formula; symmetry; method; flatness of the equilibrium crystal habit
rhombohedral BiFeO3; R3c; r2SCAN+rVV10; 1